Simulation summary

Formula; Symmetry; Case; Method; Remark; Result
AlSb/Al0.5625Ga0.4375Sb on GaSb(001); -; -; HSE06 + spin-orbit coupling; -; "conduction band offset of Al₀.₅₆₂₅Ga₀.₄₃₇₅Sb with respect to AlSb -0.0248 eV; valence band offset of AlSb with respect to Al₀.₅₆₂₅Ga₀.₄₃₇₅Sb -0.199 eV; theoretical band gap Eg of AlSb 1.46 eV; theoretical band gap Eg of Al₀.₅₆₂₅Ga₀.₄₃₇₅Sb 1.23 eV"
amorphous indium-gallium-zinc-oxygen (14.3 at.% In, 14.3 at.% Ga, 14.3 at.% Zn and 57.1 at.% O); -; Pt interstitial (Ptᵢ), average over sites; HSE06; "this method missed its lab check; a learned potential made the glass; only 2 of 6 sites gave a value"; "vertical defect level above Ev, charge state +1 to 0 2.88 eV; vertical charge transition level below the CBM, charge +1 to 0 -0.14 eV; vertical defect level above Ev, charge state -1 to 0 1.91 eV; vertical charge transition level below the CBM, charge -1 to 0 0.69 eV"
Zr₃GeC₂; P6₃/mmc, No. 194; -; r²SCAN; -; "optical absorption per unit volume of a small spherical particle in water between 400 and 700 nm 15 μm²/μm³; optical absorption per unit volume of a small spherical particle in water between 700 and 1350 nm 5.2 μm²/μm³"
ordered Ga₀.₅Al₀.₅P; P4̄m2, No. 115; -; r²SCAN; -; cell volume per atom 20 Å³ per atom
InCuY₄; C2/c, No. 15; -; r²SCAN; -; "mean Bader effective charge QB of Y 1.15 e; mean Bader effective charge QB of Cu -2.25 e; mean Bader effective charge QB of In -2.35 e"
VS2; P-3m1; -; r2SCAN+rVV10; -; "monolayer total magnetic moment 1 μB per formula unit; layer height h from lowest to highest nucleus 2.86 Å; layer strain upon isolation from the bulk -0.3 %; centre-to-centre layer separation in the crystal 5.75 Å; min. interlayer contact length 3.46 Å"
NbH; Cccm; -; r²SCAN; -; "plasma frequency ωp 5.7 eV; rms electron speed at EF 0.73 ×10⁶ m/s; electron–phonon coupling-weighted log-average phonon energy ħω_log 23 meV; ħω̄_2 50 meV; Eliashberg function moment 2∫ω α²F(ω) dω 760 meV²; phonon energy at 50% of the integrated e-ph coupling strength λ 20 meV"
reidite (ZrSiO₄); -; Si vacancy (VSi); HSE06; further charges may be stable; (+3/+2) level's depth below the conduction band minimum 5.58 eV
BeLi₂I₄ (100) surface; Pnma, No. 62; -; r2SCAN+rVV10; -; γ_surf 0.2 J/m2
CrCuSrS₃; Cmcm, No. 63; -; r2SCAN shifted to the HSE06 gap; -; "theoretical onset energy in excess of the band gap Eg 0.41 eV; threshold energy for direct absorption of 10 per micrometer 1.54 eV; optical absorption coefficient for vertical transitions at a wavelength of 589 nm 13 per μm; limiting efficiency of a 0.5-micrometre-thick solar cell based on the direct absorption spectrum 19.3 %"
Mo₃VNb₂; P4/mmm, No. 123; -; r²SCAN; -; "plasma energy ħω_p 7.63 eV; rms band velocity at the Fermi level 7.72 ×10⁵ m/s; resistivity–mean free path product (ρλ) 6.87 ×10⁻¹⁶ Ω m²; ħω_p,min 6.93 eV; ħω_p (max) 7.96 eV; product of resistivity and electron mean free path along the most favourable axis 6.35 ×10⁻¹⁶ Ω m²"
magnesium fluoride (110) covered by V₆Si₅(011); -; -; r2SCAN+rVV10; this method failed a lab check: work of separation; work of separation (WoS) 0.890 J/m2
Ca2Bi2O5; P-1; electrons; HSE06; -; "Seebeck coefficient (1e+18 cm⁻³ doping, 900 K) -690 uV/K; Seebeck coefficient (1e+19 cm⁻³ doping, 900 K) -492 uV/K; Seebeck coefficient (1e+20 cm⁻³ doping, 900 K) -292 uV/K; Seebeck coefficient (1e+21 cm⁻³ doping, 900 K) -82 uV/K"
ruthenium(0001) covered by iron(111); -; -; r2SCAN+rVV10; -; "work of separation (WoS) 4.31 J/m2; shortest nearest-neighbour distance across the interface 2.31 Å; ΔΦ (Fe relative to Ru) -1.25 eV"
GaCo₅Mn₆; Pmmm, No. 47; -; r²SCAN; -; "theoretical density 8.05 g/cm³; signed distance to the hull of all other phases (positive above) 44 meV per atom; atomization energy per atom 4.00 eV atom⁻¹; density of states at the Fermi energy 0.37 per eV per atom"
Rh₂Hf; Pnma, No. 62; -; r²SCAN; -; "principal EFG component Vzz at the Hf site 3.79 ×10²¹ V/m²; EFG asymmetry (Hf) 0.23; magnitude of e²qQ/h at the Hf site 309 MHz; highest-frequency Hf NQR line 65.8 MHz"